Calculated properties

When InGaS2 (No. 2) is calculated with r2SCAN+rVV10, the atomic volume is 22.7 A^3/atom.
When a 2D sheet of platinum disulfide (fixed PtSe2 cell) is calculated with DFT-PBEsol, the IP is 6.22 eV.
When CaIrSi3 (No. 107) (fixed LaIrSi3 cell) is calculated with DFT-PBE, the density of electronic states g(E) within roughly 0.2 eV on either side of the Fermi level is 0.380 states/eV per atom.
When Cd3HgTe4 (R3m) is calculated with DFT-PBE, the calculated HOMO-LUMO energy gap ΔE_HL is 0.068 eV.